Calculations on V3WMn2 [P4/mmm] with r2SCAN yield a formation energy relative to the convex hull of 30 meV per atom, a cohesive energy per atom of 4.89 eV per atom, a D(EF) of 0.36 per eV per atom, a bare electronic specific heat coefficient γ of 5.10 mJ/(mol K²), a density of 9.01 g/cm3 and a DFT+SOC formation energy of -0.143 eV per atom.

With r2SCAN, we obtain for Ag3Mn3TiS8 [R-3m] a CV at 50 K of 120 J/(mol K), a CV at 100 K of 236 J/(mol K), a CV at 200 K of 326 J/(mol K), a CV at 298 K of 351 J/(mol K), a CV at 600 K of 368 J/(mol K) and a CV at 1000 K of 372 J/(mol K).

With PBEsol+DMFT, we obtain for SrPbCu2O2Se2 [P3m1] (lattice fixed to that of SrPbCu2O2S2) a Sommerfeld coefficient γ of 10.808 mJ/(mol K²).

In the lab, KNO3 (α, orthorhombic, G0_2, Pnma) shows a standard entropy of 133.05 J/(mol K) (298 K). With r2SCAN, we obtain for phase III nitrate of potash (KNO3) a vib. entropy (50 K) of 17.0 J/(mol K), a vib. entropy (100 K) of 50.0 J/(mol K), a vib. entropy (200 K) of 96.0 J/(mol K), a vib. entropy (298 K) of 127.5 J/(mol K), a vib. entropy (600 K) of 193.5 J/(mol K) and a vib. entropy (1000 K) of 250.5 J/(mol K).